DFT results

According to r²SCAN, MoCr5Ge2 (P-4m2) has a cohesive energy per atom of 3.78 eV per atom, an electronic DOS g(EF) of 0.70 per eV per atom, a Sommerfeld constant without mass enhancement of 13.20 mJ/(mol K²) and a calculated density of 8.31 g/cm3.

At the PBEsol+DMFT level, Ti3IrRhIn3 (P-6) shows a Sommerfeld coefficient γ of 9.712 mJ/(mol K²).

At the r²SCAN level, Ti6RhTe2 (P-62m) shows an energy above the convex hull of 75 meV per atom, a cohesive energy per atom of 4.77 eV per atom, an electronic DOS g(EF) of 0.80 per eV per atom, a Sommerfeld constant without mass enhancement of 16.92 mJ/(mol K²), a calculated density of 6.68 g/cm3 and a formation energy with SOC of -0.535 eV per atom.

At the PBEsol+DMFT level, VSn2PtS8 (P2/m) shows a Sommerfeld coefficient γ of 24.97 mJ/(mol K²).